| formula | space group | system | functional | remark | result |
|---|---|---|---|---|---|
| Mn2CoRu3Sn2 intermetallic | Fmmm | - | AM05 | - | density of states within about 0.4 eV of the Fermi energy 0.690 states/eV per atom; spin polarization around the Fermi energy 44.01 %; largest atomic spin magnetic moment 3.261 μB |
| Ni2Pd2Pt5FeCoMn | Pm | - | DFT-PBEsol | - | density of states within about 0.4 eV of the Fermi energy 1.223 states/eV per atom; spin polarization around the Fermi energy -27.13 %; largest atomic spin magnetic moment 3.106 μB; excess enthalpy over a mechanical mixture of Pm MnCoFe6Pd2Ni2 and Pm MnCoPt6Pd2Ni2 20.57 meV atom⁻¹ |
| indium vanadium fluoride In2VF6 | P21/c | - | r2SCAN+U | - | C11 31.0 GPa; C12 3.6 GPa; C13 24.3 GPa; C22 33.9 GPa; C23 14.7 GPa; C33 62.3 GPa |
| Sr2Ba3Si2N6 | C2/c | - | DFT-r2SCAN | - | root-mean-square displacement of Ba along one axis at 298 K 0.099 Å; root-mean-square displacement of Sr along one axis at 298 K 0.090 Å; root-mean-square displacement of Si along one axis at 298 K 0.073 Å; root-mean-square displacement of N along one axis at 298 K 0.095 Å |
| GaInB2As3Sb | Cm | - | DFT-PBEsol | - | density of states within about 0.4 eV of the Fermi energy 0.120 states/eV per atom; modulus of rigidity (Hill average) 47.08 GPa; Young's modulus E in the Hill approximation 118.4 GPa; highest phonon frequency at q = 0 for the cell used in the calculation 600.3 cm-1; excess enthalpy over a mechanical mixture of Cm In2B2As3Sb and Cm Ga2B2As3Sb -3.824 meV atom⁻¹; νH 0.257 |
| barium silver hafnium selenide BaAg2HfSe4 | I222 | - | DFT-PBEsol | doubtful | average electronic part of the relative permittivity 8.367; static refractive index n(0) averaged over directions 2.893 |
| Tb12Os5C15 | P-62m | - | DFT-r2SCAN | 4f levels left out | computed SOC-corrected band gap 0.00 eV |
| TiLiOF3 | Pc | - | r2SCANh | - | atomic volume 11 A^3/atom |
| potassium lithium scandium chloride KLi2ScCl6 | R3 | - | DFT-r2SCAN | - | E_hull 36 meV atom⁻¹; cohesive energy 3.82 eV per atom; ρ_calc 2.18 g/cm³ |
| hafnium niobium oxide HfNb3O6 | R-3 | evaluated at temperature T = 600 K | DFT-r2SCAN | - | phonon frequency at 50% of cumulative κ_lat (grain size 100 nm) 67 cm-1; phonon frequency at 90% of cumulative κ_lat (grain size 100 nm) 157 cm-1 |
| cesium lead cobalt bromide CsPbCo2Br8 | R-3 | - | r2SCAN+U+rVV10 | - | magnetic polarization J 0.16 T; Fermi-level spin polarization -2 % |
| MnInWO6 | P42nm | - | r2SCAN+U | - | net magnetization 0.4 Bohr magnetons per atom |